First-principles data

DFT (PBEsol) gives LaCdPSe (R-3m) (remark: doubtful: two programs disagree under PBEsol) a unit cell volume (hexagonal axes, Z = 6) of 629.3 Å³.

r²SCAN+rVV10 gives CsMn2Be2As3 (P4mm) a cell volume (Z = 1) of 165.9 Å³.

SevenNet-0 (machine-learned potential) predicts that B2 CoTi (Pm-3m) has a conventional cell volume of 26.43 Å³ and a number of atoms in the cell of 2.

DFT (PBEsol) predicts that Cr8AlIn (P-1) (remark: not the ground state; doubtful: it relaxed to a cell whose proportions differ from the given one's by over 8%) has a unit cell volume of 122.5 Å³ and a number of atoms in the cell of 10.

r²SCAN+rVV10 predicts that ZrNbTe4 (C2/m) has a unit cell volume (Z = 2) of 345.1 Å³.

DFT (r2SCAN) predicts that SrMg7Al5 (Imm2) has a volume of the unit cell (Z = 2) of 555.4 Å³.

DFT (PBEsol) predicts that HgSnSeTe (P3m1) has a cell volume V (12 atoms) of 392.0 Å³ and a volume per atom of 32.67 Å³.

DFT (PBEsol) gives MnW3Co8 (P-4m2) a volume of the unit cell (12 atoms) of 137.5 Å³ and a volume per atom of 11.46 Å³.